Computed values

compound & method & remark & mass per unit volume [g/cc] & Young's modulus E [GPa] & mean cationic coordination number ⟨CN⟩ & mean nearest-neighbour bond distance [angstrom] & formation energy relative to the pure elements [eV/atom] \\
\hline
amorphous In76Sn24 oxide & r2SCAN+rVV10 & a learned potential made the glass & 6.779 & 106.120 & 5.659 & 2.135 & -1.774 \\